Calculated properties

RuV2, thin film exposing the (0001) face, ~13 Å thick ({111} of the parent cubic lattice), outermost V replaced by Cr by DFT-PBEsol => theoretical E_g 0.00 eV
orthorhombic N2TaY in Pnma by DFT-r2SCAN => theoretical E_g 0.00 eV
orthorhombic AlCs4In3P8Si2 in P222 by DFT-HSE06 => theoretical E_g 1.49 eV
monoclinic AgIn2Y2 in C2/m by DFT-r2SCAN => theoretical E_g 0.00 eV
monoclinic Br8PuTl2U in P2/m by DFT-HSE06 => theoretical E_g 1.67 eV
monoclinic Ag2AuF3 in C2/m by DFT-HSE06 => theoretical E_g 0.00 eV
orthorhombic Al4InSe7 in Pmn21 by r2SCAN+rVV10 => theoretical E_g 0.79 eV
Ti2VS3Se3 in Cm by PBEsol+DMFT => theoretical E_g 0.00 eV